Simulation summary

When the (10-17) surface plane of Ni<sub>6</sub>YGe<sub>4</sub> (space group R-3m) is calculated with DFT (r2SCAN), the surface energy is 1.1 J m-2.
When Se vacancy in Ba4SeS3 (space group Cmmm) is calculated with hybrid DFT (HSE06) (remark: further charges may be stable), the E(2+/+) - E<sub>VBM</sub> is 1.76 eV, the E<sub>CBM</sub> - E(2+/+) is 1.23 eV, the E(+/0) - E<sub>VBM</sub> is 2.90 eV and the E<sub>CBM</sub> - E(+/0) is 0.09 eV.
We ran PBEsol+DMFT on TaTi<sub>2</sub>MgO<sub>6</sub> (space group R3) (biaxial ε<sub>∥</sub> = +0.8%, (0001) plane) and found that its largest long-lived d-shell local moment in the paramagnetic state is 0.849 μ_B, its maximum short-time (τ = 0) d-shell moment is 1.552 μ_B and its quasiparticle mass renormalization is 1.939.
We ran r2SCAN with spin–orbit coupling on negative charge carriers (e⁻) in SnZnCu<sub>2</sub>Se<sub>2</sub>S<sub>2</sub> (space group Fmm2) (remark: The undoped crystal's own electrons and holes change the coefficient by 10 μV/K or more up to 10¹⁹ per cm³ at 600 K and up to 10¹⁹ at 900 K, and the second set's often at heavier doping and lower temperature too. Those values hang on the gap, and on giving electrons and holes the same relaxation time. r2SCAN usually makes a gap too narrow. HSE06 gives these bands a gap of 0.82 eV) and found that its S at carrier concentration 1e+18 cm⁻³ and T = 600 K is -109 μV/K, its S at carrier concentration 1e+19 cm⁻³ and T = 600 K is -139 μV/K and its S at carrier concentration 1e+20 cm⁻³ and T = 600 K is -109 μV/K.